{"compound": "NiAs-type PtSn", "space_group": "P6_3/mmc, #194", "method": "r²SCAN+rVV10", "atomisation energy per atom [eV/atom]": 5.41}
{"compound": "IrSb3", "space_group": "Im-3", "method": "r²SCAN+rVV10", "atomisation energy per atom [eV/atom]": 4.38}